EuSrSb₂As₂ in #6 was studied in DFT-PBEsol, where its total magnetic moment per atom equals 1.1 μ_B/atom.